DFT results

## NaVWO6 (R3, no. 146)
r2SCAN results
enthalpy of formation: -2.36 eV/atom

## ZnSiO3 ilmenite
HSE06@PBE results
calculated smallest direct gap: 6.027 eV

## Nb2CCl2 (R-3m)
r²SCAN+rVV10 results
calculated density: 5.32 g/cm^3
formation energy with respect to competing phases: -19 meV atom⁻¹
cohesion energy: 6.03 eV/atom
electronic density of states at the Fermi level N(EF): 0.34 per eV per atom

## Nb5Pd4P4 (I4/m, no. 87)
r2SCAN results
enthalpy of formation: -0.82 eV/atom

## AlAs, doped with 10^19.12 cm⁻³ Be and 10^19.1 cm⁻³ Te, grown at 900 °C with anion share 0.34
HSE (33% exact exchange) defect energies in mass action results
log₁₀(p/cm⁻³): 17.44
log10 of the solubility limit in cm⁻³: 19.13
μ − μ_sat: -0.0380 eV

## RhPS (Pca21, no. 29)
r2SCAN results
calculated density: 6.06 g/cm^3
formation energy with respect to competing phases: -215 meV atom⁻¹
cohesion energy: 4.80 eV/atom
experiment: RhPS (pyrite type): density = 6.14 g/cm³ (298 K, X-ray density)

## Ni4O5 (I4/m)
r2SCAN results
calculated density: 6.11 g/cm^3
cohesion energy: 4.68 eV/atom
electronic density of states at the Fermi level N(EF): 0.433 per eV per atom

## ilmenite NaSbO3 (R-3)
r2SCAN results
enthalpy of formation: -1.79 eV/atom

## LiZn4P3 (Cm)
r²SCAN, averaged at 300 K results
average effective mass of holes: 0.38 mₑ

## IrPtSi2 (P4/mmm), on the lattice of IrPtAl2
PBEsol results
ρ0λ within the basal plane: 7.330 10⁻¹⁶ Ω m²
bulk resistivity × MFP, c direction: 5.517 10⁻¹⁶ Ω m²

## ZnBeI4 (I-4, no. 82), temperature: 300, bands: hse06, carriers: holes, doping: 19
r²SCAN's bands fitted to HSE06's (with spin-orbit coupling) results
Eg used (HSE06+SOC): 3.96 eV

## Ca4AgSi4 (Immm, no. 71)
r2SCAN results
enthalpy of formation: -0.51 eV/atom

## LiPt2Hg (P4/mmm)
PBEsol results
enthalpy of formation: -0.34 eV/atom

## trirutile LiNiFeF6 (P42nm, no. 102)
r2SCAN results
maximum atomic magnetic moment μ_max: 4.01 μB
saturation magnetization: 0.36 T
energy gain of the FM state over the most stable alternative spin configuration: -49 meV per magnetic atom

## Ba2SrUO6 (P21/c, no. 14)
r2SCAN results
enthalpy of formation: -3.35 eV/atom
experiment: Ba2SrUO6 (perovskite type): formation enthalpy = -3257.3 kJ/mol (298.15 K, solution calorimetry)

## CdSnGe2O7 (C2), +2% uniaxial strain along [100]
r2SCAN results
electron effective mass: 0.26 mₑ